Simulation summary

GGA-PBEsol gives α-tungstia (P4/ncc) a lowest optical phonon at the zone centre (negative if imaginary) of -136.6 cm⁻¹.

rev-vdW-DF2 gives AlSBr (C2/m) a lowest optical phonon at the zone centre (negative if imaginary) of 41.95 cm⁻¹, a mean lattice thermal conductivity at 300 K of 3.192 W/(m K) and a mean lattice thermal conductivity at 300 K with a single isotope of each element of 3.219 W/(m K).

When GaP (F-43m) is measured, the thermal conductivity is 0.8 W/(cm K). GGA-PBEsol predicts that GaP (gallium monophosphide) (Pa-3) has a lowest optical phonon at the zone centre (negative if imaginary) of 82.61 cm⁻¹, a mean lattice thermal conductivity at 300 K of 29.85 W/(m K) and a mean lattice thermal conductivity at 300 K with a single isotope of each element of 30.64 W/(m K).

GGA-PBEsol predicts that NaNiTiS4 (Cm) (at 2.5 GPa) has a lowest optical phonon at the zone centre (negative if imaginary) of 87.00 cm⁻¹.